Calculated properties

Task: estimate the r2SCAN+rVV10 shifted to the HSE06 gap result for Cs8I3Br5 in R-3m.
Answer: photon energy at which the direct absorption coefficient reaches 1 μm⁻¹ 5.13 eV, calculated onset energy in excess of the band gap E_g 0.07 eV, photon energy at which the direct absorption coefficient reaches 10 μm⁻¹ 5.68 eV, direct-transition absorption coefficient α(589 nm) 0.00 per μm and ideal PCE at 0.5 μm absorber thickness (direct transitions only) 0.0 %

Q: What does r2SCAN+U+rVV10 shifted to the HSE06 gap give for KBaCrCl6 in P-31c, trigonal?
A: The photon energy at which the direct absorption coefficient reaches 1 μm⁻¹ is 4.21 eV, the calculated onset energy in excess of the band gap E_g is 0.14 eV, the photon energy at which the direct absorption coefficient reaches 10 μm⁻¹ is 4.27 eV, the direct-transition absorption coefficient α(589 nm) is 0.00 per μm and the ideal PCE at 0.5 μm absorber thickness (direct transitions only) is 0.0 %.

Task: estimate the r2SCAN shifted to the HSE06 gap result for YCuF5 in C2/c.
Answer: photon energy at which the direct absorption coefficient reaches 1 μm⁻¹ 5.08 eV, calculated onset energy in excess of the band gap E_g 0.03 eV, photon energy at which the direct absorption coefficient reaches 10 μm⁻¹ 5.84 eV, direct-transition absorption coefficient α(589 nm) 0.00 per μm and ideal PCE at 0.5 μm absorber thickness (direct transitions only) 0.0 %

Q: What does r2SCAN+rVV10 shifted to the HSE06 gap give for Rb2KInBr4 in P2/m, monoclinic?
A: The photon energy at which the direct absorption coefficient reaches 1 μm⁻¹ is 3.96 eV, the calculated onset energy in excess of the band gap E_g is 0.13 eV, the photon energy at which the direct absorption coefficient reaches 10 μm⁻¹ is 4.44 eV, the direct-transition absorption coefficient α(589 nm) is 0.00 per μm and the ideal PCE at 0.5 μm absorber thickness (direct transitions only) is 0.0 %.

Task: estimate the r2SCAN+rVV10 shifted to the HSE06 gap result for C16H20Br6N6O2Re in P-1, triclinic.
Answer: photon energy at which the direct absorption coefficient reaches 1 μm⁻¹ 3.16 eV, calculated onset energy in excess of the band gap E_g 0.22 eV, photon energy at which the direct absorption coefficient reaches 10 μm⁻¹ 4.13 eV, direct-transition absorption coefficient α(589 nm) 0.00 per μm and ideal PCE at 0.5 μm absorber thickness (direct transitions only) 1.5 %

Task: estimate the r2SCAN+rVV10 shifted to the HSE06 gap result for Cs2Hg3Ge2S8 in P-1.
Answer: photon energy at which the direct absorption coefficient reaches 1 μm⁻¹ 3.27 eV, calculated onset energy in excess of the band gap E_g 0.30 eV, photon energy at which the direct absorption coefficient reaches 10 μm⁻¹ 3.67 eV, direct-transition absorption coefficient α(589 nm) 0.00 per μm and ideal PCE at 0.5 μm absorber thickness (direct transitions only) 2.3 %

Q: What does r2SCAN shifted to the HSE06 gap give for Rb3VO(CO3)(O2)2 in Cm, monoclinic?
A: The photon energy at which the direct absorption coefficient reaches 1 μm⁻¹ is 4.23 eV, the calculated onset energy in excess of the band gap E_g is 0.10 eV, the photon energy at which the direct absorption coefficient reaches 10 μm⁻¹ is 4.51 eV, the direct-transition absorption coefficient α(589 nm) is 0.00 per μm and the ideal PCE at 0.5 μm absorber thickness (direct transitions only) is 0.0 %.

Task: estimate the r2SCAN shifted to the HSE06 gap with spin–orbit coupling result for Cs2NaBiBr6 in P21/c.
Answer: photon energy at which the direct absorption coefficient reaches 1 μm⁻¹ 3.22 eV, calculated onset energy in excess of the band gap E_g 0.09 eV, photon energy at which the direct absorption coefficient reaches 10 μm⁻¹ 3.33 eV, direct-transition absorption coefficient α(589 nm) 0.00 per μm and ideal PCE at 0.5 μm absorber thickness (direct transitions only) 2.8 %

Q: What does r2SCAN+rVV10 shifted to the HSE06 gap give for C6H16N2O10Te2V2 in P-1?
A: The photon energy at which the direct absorption coefficient reaches 1 μm⁻¹ is 4.24 eV, the calculated onset energy in excess of the band gap E_g is 0.00 eV, the photon energy at which the direct absorption coefficient reaches 10 μm⁻¹ is 4.65 eV, the direct-transition absorption coefficient α(589 nm) is 0.00 per μm and the ideal PCE at 0.5 μm absorber thickness (direct transitions only) is 0.0 %.

Task: estimate the r2SCAN shifted to the HSE06 gap with spin–orbit coupling result for C6H8Cl2O4Pb2 in P21/c, monoclinic.
Answer: photon energy at which the direct absorption coefficient reaches 1 μm⁻¹ 4.50 eV, calculated onset energy in excess of the band gap E_g 0.14 eV, photon energy at which the direct absorption coefficient reaches 10 μm⁻¹ 4.56 eV, direct-transition absorption coefficient α(589 nm) 0.00 per μm and ideal PCE at 0.5 μm absorber thickness (direct transitions only) 0.0 %

Q: What does r2SCAN shifted to the HSE06 gap give for niobium dioxide fluoride in P-1, triclinic?
A: The photon energy at which the direct absorption coefficient reaches 1 μm⁻¹ is 4.00 eV, the calculated onset energy in excess of the band gap E_g is 1.16 eV, the photon energy at which the direct absorption coefficient reaches 10 μm⁻¹ is 4.25 eV, the direct-transition absorption coefficient α(589 nm) is 0.00 per μm and the ideal PCE at 0.5 μm absorber thickness (direct transitions only) is 0.4 %.

Q: What does r2SCAN shifted to the HSE06 gap with spin–orbit coupling give for Fr3Ca2I2Cl5 in I4/mmm, tetragonal?
A: The photon energy at which the direct absorption coefficient reaches 1 μm⁻¹ is 5.09 eV, the calculated onset energy in excess of the band gap E_g is 0.14 eV, the photon energy at which the direct absorption coefficient reaches 10 μm⁻¹ is 5.71 eV, the direct-transition absorption coefficient α(589 nm) is 0.00 per μm and the ideal PCE at 0.5 μm absorber thickness (direct transitions only) is 0.0 %.

Q: What does r2SCAN shifted to the HSE06 gap give for Sr2CeF8 in I-42m, tetragonal?
A: The photon energy at which the direct absorption coefficient reaches 1 μm⁻¹ is 4.98 eV, the calculated onset energy in excess of the band gap E_g is 0.01 eV, the photon energy at which the direct absorption coefficient reaches 10 μm⁻¹ is 5.08 eV, the direct-transition absorption coefficient α(589 nm) is 0.00 per μm and the ideal PCE at 0.5 μm absorber thickness (direct transitions only) is 0.0 %.

Task: estimate the r2SCAN shifted to the HSE06 gap result for Ca4MgS5 in Immm.
Answer: photon energy at which the direct absorption coefficient reaches 1 μm⁻¹ 4.40 eV, calculated onset energy in excess of the band gap E_g 0.87 eV, photon energy at which the direct absorption coefficient reaches 10 μm⁻¹ 4.57 eV, direct-transition absorption coefficient α(589 nm) 0.00 per μm and ideal PCE at 0.5 μm absorber thickness (direct transitions only) 0.0 %

Task: estimate the r2SCAN+U+rVV10 shifted to the HSE06 gap result for layered double perovskite Cs4Bi2MnCl12.
Answer: photon energy at which the direct absorption coefficient reaches 1 μm⁻¹ 4.26 eV, calculated onset energy in excess of the band gap E_g 0.36 eV, photon energy at which the direct absorption coefficient reaches 10 μm⁻¹ 4.66 eV, direct-transition absorption coefficient α(589 nm) 0.00 per μm and ideal PCE at 0.5 μm absorber thickness (direct transitions only) 0.0 %

Task: estimate the r2SCAN shifted to the HSE06 gap result for Ba6Sc2Ti4O17 in P63/mmc.
Answer: photon energy at which the direct absorption coefficient reaches 1 μm⁻¹ 4.47 eV, calculated onset energy in excess of the band gap E_g 0.25 eV, photon energy at which the direct absorption coefficient reaches 10 μm⁻¹ 5.00 eV, direct-transition absorption coefficient α(589 nm) 0.00 per μm and ideal PCE at 0.5 μm absorber thickness (direct transitions only) 0.0 %